Computed values

At the r2SCAN+U level, monoclinic Ca6Mn5TiO18 (P21/c, No. 14) shows a cell volume (Z = 2) of 627.0 Å³ and a volume per atom of 10.45 Å³.
According to PET-OMat-S (machine-learned potential), orthorhombic strontium trisulfide (Aea2, No. 41) has a unit cell volume of 413.0 Å³, a number of formula units Z of 4 and a volume per atom of 25.82 Å³.
According to r2SCAN+U, orthorhombic lithium cobalt arsenate (Pnma, No. 62) has a volume of the unit cell (28 atoms) of 305.8 Å³.
At the GGA-PBEsol level, monoclinic Mo2O3S3 (C2/m, No. 12) shows a unit cell volume of 297.2 Å³ and a number of atoms in the cell of 16.
At the GGA-PBEsol level, orthorhombic lead(II) fluoride shows a volume of the conventional unit cell (Z = 4) of 188.8 Å³ and a volume per atom of 15.73 Å³.
According to r2SCAN+rVV10, tetragonal RbClF4 (P4/mmm, No. 123) has a unit cell volume of 117.3 Å³ and a number of formula units Z of 1.
According to r²SCAN, TiSi3C4 (P3m1) has a unit cell volume (Z = 1) of 88.03 Å³.
According to GGA-PBEsol, monoclinic Cd2HgZnTe4 (Cm, No. 8) has a cell volume V of 979.3 Å³ and a number of formula units Z of 4.